DFT results

At the rigid-ion Morse (force field) level, MgZn3O4 [Amm2] shows a conventional cell volume of 188.3 Å³, a number of formula units Z of 2 and a volume per atom of 11.77 Å³.

According to r²SCANh, KNaGe2O5 [P21/c] has a conventional cell volume of 565.6 Å³, a number of formula units Z of 4 and a volume per atom of 15.71 Å³.

At the PET-MAD-S 1.6 (machine-learned potential) level, W8Pt [I4/mmm] shows a conventional cell volume of 285.6 Å³ and a number of formula units Z of 2.

According to PET-OMat-S+D3(BJ) (machine-learned potential), Cd4Zn2S3Te3 [P3m1] has a conventional cell volume (Z = 1) of 331.5 Å³ and a volume per atom of 27.63 Å³.

According to GGA-PBEsol, YAl [Cmcm] has a conventional cell volume of 190.4 Å³ and a number of atoms in the cell of 8.

According to r²SCAN+U, Ni3O4 [Pbam] has a conventional cell volume (Z = 2) of 131.9 Å³.

At the r²SCAN level, RbPtGa6 [P4/mmm] shows a conventional cell volume of 163.1 Å³, a number of formula units Z of 1 and a volume per atom of 20.39 Å³.

At the r²SCAN level, Ag2AuF [R3m] shows a conventional cell volume (hexagonal axes, Z = 3) of 190.3 Å³.

According to r²SCAN+rVV10, NaIrS2 [R-3m] has a conventional cell volume (hexagonal axes, Z = 3) of 209.0 Å³.

At the HSE level, Mg2MnPN4 [Fmm2] shows a conventional cell volume of 354.8 Å³ and a number of atoms in the cell of 32.

According to rev-vdW-DF2, Co [Im-3m] has a conventional cell volume (2 atoms) of 21.49 Å³.

At the HSE level, Cr6C5 [C2/m] shows a conventional cell volume (Z = 2) of 197.1 Å³.

According to r²SCAN, AuAs2 [C2/c] has a conventional cell volume of 262.2 Å³ and a number of atoms in the cell of 12.

According to r²SCAN+rVV10, Ba2P7Br [P21/m] has a conventional cell volume of 512.4 Å³ and a number of atoms in the cell of 20.

According to GGA-PBEsol, Ti2SeS [P-6m2] has a conventional cell volume of 61.49 Å³, a number of formula units Z of 1 and a volume per atom of 15.37 Å³.

According to r²SCAN, Cu4Zn2Sn2SeS3Te4 [Cm] has a conventional cell volume of 782.8 Å³ and a number of atoms in the cell of 32.